Computed values

Cs2PbTe2 (space group Ibam) was studied in DFT-PBEsol, where its theoretical E_g^dir equals 1.656 eV. MgZnSeTe (space group Cc, monoclinic) was studied in DSH, where its theoretical E_g^dir equals 3.263 eV.